DFT results

cubic ScSe (100) on top of hexagonal YGa2 (10-11), lattice match 2
functional: r²SCAN+rVV10
ideal work of separation: 1.35 J/m^2
shortest interatomic distance across the interface: 2.75 Å
Φ(ScSe) − Φ(YGa2): -1.12 eV

hexagonal Sm (0001) on top of orthorhombic Ir3Si4 (100)
functional: r²SCAN+rVV10
ideal work of separation: 3.65 J/m^2
shortest interatomic distance across the interface: 2.79 Å
Φ(Sm) − Φ(Ir3Si4): -1.29 eV

fcc Au (111) on top of hexagonal Ru (10-11)
functional: r²SCAN+rVV10
ideal work of separation: 3.54 J/m^2
shortest interatomic distance across the interface: 2.68 Å
Φ(Au) − Φ(Ru): 0.24 eV

tetragonal AlInP2 (001) [zincblende (100)] on top of tetragonal PbClF (001)
functional: r²SCAN+rVV10
ideal work of separation: 0.587 J/m^2
shortest interatomic distance across the interface: 2.85 Å
interfacial dipole shift: -0.191 eV

α-MoGe2 (100) on top of hexagonal Ru (10-10)
functional: r²SCAN+rVV10
ideal work of separation: 4.18 J/m^2
shortest interatomic distance across the interface: 2.37 Å
Φ(MoGe2) − Φ(Ru): 0.0467 eV

cubic Cs2TeCl6 (110) on top of cubic PbSe (110)
functional: r²SCAN+rVV10
ideal work of separation: 0.382 J/m^2
shortest interatomic distance across the interface: 2.53 Å
interfacial dipole shift: 0.118 eV

fcc Ag (111) on top of orthorhombic As2O5 (101)
functional: r²SCAN+rVV10
remark: this method failed a lab check: work of separation
ideal work of separation: 1.04 J/m^2

hexagonal La (0001) on top of monoclinic Ta2Se3 (10-1)
functional: r²SCAN+rVV10
ideal work of separation: 1.85 J/m^2
shortest interatomic distance across the interface: 2.89 Å
Φ(La) − Φ(Ta2Se3): -1.21 eV

W(110) on LaPO4(010) (monazite structure)
functional: r²SCAN+rVV10
remark: this method failed a lab check: a work of adhesion's change between two substrates
ideal work of separation: 0.97 J/m^2
adhesion energy Wad (capped at twice the metal's surface energy): 0.97 J/m^2
θc: 139 deg

tetragonal Si3Ge (110) [diamond structure (100)] on top of orthorhombic PdS2 (001)
functional: r²SCAN+rVV10
ideal work of separation: 1.54 J/m^2
shortest interatomic distance across the interface: 2.17 Å
interfacial dipole shift: -0.54 eV

bcc K (110) on top of hexagonal PrBr3 (10-10)
functional: r²SCAN+rVV10
remark: this method failed a lab check: work of separation
ideal work of separation: 0.399 J/m^2

P-3m1 La2O2S(0001) on P43212 Y2Ge2O7(100)
functional: r²SCAN+rVV10
ideal work of separation: 1.44 J/m^2
shortest interatomic distance across the interface: 1.74 Å
interfacial dipole shift: -0.0913 eV

P-1 HfZrO4(001) [baddeleyite (001)] on Ia-3 Lu2O3(100)
functional: r²SCAN+rVV10
ideal work of separation: 1.96 J/m^2
shortest interatomic distance across the interface: 2.06 Å
interfacial dipole shift: 0.09 eV

monoclinic YNbO4 (22-1) on top of rhombohedral Sb2Te3 (0001), lattice match 2
functional: r²SCAN+rVV10
ideal work of separation: 0.368 J/m^2
shortest interatomic distance across the interface: 2.84 Å
interfacial dipole shift: 0.289 eV

Heusler Co2MnSn (110) on top of cubic La2Hf2O7 (110)
functional: r²SCAN+rVV10
remark: this method failed a lab check: work of separation
ideal work of separation: 0.80 J/m^2

cubic Co2MnSi (111) on top of trigonal MgO2H2 (0001)
functional: r²SCAN+rVV10
remark: this method failed a lab check: work of separation
ideal work of separation: 0.760 J/m^2